Computed values

With DFT (PBEsol), we obtain for the Mg-Ir-Al compound MgIr2Al in No. 225 a resistivity at 300 K of a square wire 8 nm wide, with spin-orbit coupling of 15.8 μΩ cm.